Simulation summary

We ran DFT-HSE06 on Sc2S3 (scandium sulfide) in C2/m, monoclinic and found that its unit cell volume (Z = 4) is 424.9 Å³.